DFT results

| Compound | Symmetry | Case | experiment | Theory | 298.15 K entropy [J/(mol K)] |
|---|---|---|---|---|---|
| Cd$_{2}$CaAs$_{2}$ | P-3m1, trigonal | - | - | PET-OMAD-S (machine-learned potential) | 201.40 |
| ordered Sc$_{0.5}$In$_{0.5}$N | R-3m, rhombohedral | - | - | PET-OMAD-S (machine-learned potential) | 39.58 |
| Ni$_{2}$W | P6/mmm, hexagonal | - | - | PBEsol | 90.66 |
| MgS | P6$_{3}$mc, hexagonal | P63mc starting geometry | MgS (Fm-3m): standard entropy 50.33 J/(mol K) (298.15 K) | PBEsol | 52.02 |
| B2PSb | R3m | - | - | PBEsol | 61.92 |
| D019 Mg$_{3}$Y | - | - | - | r2SCAN | 132.60 |
| BaAl2S4 | I422 | - | - | r2SCAN | 197.61 |
| Ga$_{3}$As$_{2}$Sb | P3m1, trigonal | - | - | r2SCAN | 205.92 |
| Ga4PAs2Sb | R3m | - | - | PET-OMAD-S (machine-learned potential) | 265.92 |
| ordered MgS$_{0.5}$Te$_{0.5}$ | P3m1, trigonal | - | - | PET-OMAD-S (machine-learned potential) | 67.60 |
| Ga2SbBi | P-4m2 | - | - | r2SCAN | 164.20 |
| Pb$_{3}$SeTe$_{2}$ | P-3m1, trigonal | - | - | PBEsol | 319.38 |